Calculated properties

Formula  Space group  Method  Conventional cell volume [Å³]  Number of formula units Z
Ba2MgCd  P4/mmm  DFT-PBEsol  148.9  1